{"formula": "AuBa2Sb", "sg": "No. 225", "xc": "r2SCAN+rVV10", "constant-volume heat capacity at 50 K [J/(mol K)]": 72.0, "constant-volume heat capacity at 100 K [J/(mol K)]": 90.8, "constant-volume heat capacity at 200 K [J/(mol K)]": 97.6, "constant-volume heat capacity at 298 K [J/(mol K)]": 98.8, "constant-volume heat capacity at 600 K [J/(mol K)]": 99.6, "constant-volume heat capacity at 1000 K [J/(mol K)]": 99.6}
{"formula": "F8Pu2U", "sg": "No. 12", "xc": "r2SCAN+U", "energy above the convex hull [meV per atom]": 127, "density of states at the Fermi energy [per eV per atom]": 0.90, "γ_band [mJ/(mol K²)]": 23.3, "volumetric mass density [g/cm3]": 7.28, "electronic density of states N(EF) with SO coupling [per eV per atom]": 0.92}